Within DFT (r2SCAN), CaCoCrWSe₆ (#2) is found to have a cell volume of 909.6 Å³ and a number of atoms in the cell of 40.